Calculations on barium hexafluoronickelate(IV) (space group R-3) with G0W0+BSE yield an EX (lowest bright state) of 3.187 eV.
Calculations on CsPtO6I (space group P312) with HSE06+BSE yield an EX (lowest bright state) of 2.879 eV.